DFT results

Q: What does r2SCAN+rVV10 give for amorphous Si0.78Zr0.22O1.43N0.38 (remark: a learned potential made the glass)?
A: The density is 3.20 g/cm³.

Q: What does r2SCAN+rVV10 give for amorphous HfO2-SiO2-Al2O3 (37.9 mol% SiO2 and 5.3 mol% Al2O3, balance HfO2) (remark: a learned potential made the glass)?
A: The density is 6.23 g/cm³.

Q: What does r²SCAN give for Co8MnHf3 (R3m)?
A: The density is 11.1 g/cm³.

Task: estimate the a learned potential result for amorphous Al2O3-SiO2-MgO (31.6 mol% Al2O3 and 13.2 mol% MgO, balance SiO2).
Answer: density 2.574 g/cm³, number density 76.724 atoms/nm³ and mean coordination of the cations 4.219

Task: estimate the r²SCAN result for Bi4RhCo3 (P-3m1).
Answer: density 11.35 g/cm³, energy above competing phases 241 meV/atom, cohesive energy 3.44 eV/atom and states at Fermi level 0.56 per eV per atom

Q: What does r²SCAN give for Sr3LaTi4N8 (P21/m)?
A: The density is 5.11 g/cm³, the energy above competing phases is 17 meV/atom, the cohesive energy is 5.77 eV/atom and the states at Fermi level is 0.21 per eV per atom.

Q: What does r²SCAN give for Mg2AlSiB4 (P-6m2)?
A: The density is 2.78 g/cm³, the energy above competing phases is 97 meV/atom, the cohesive energy is 4.63 eV/atom and the states at Fermi level is 0.08 per eV per atom.

Q: What does PBEsol give for Mo4N3 (Imm2)?
A: The density is 9.48 g/cm³, the energy above competing phases is -13 meV/atom and the states at Fermi level is 0.43 per eV per atom.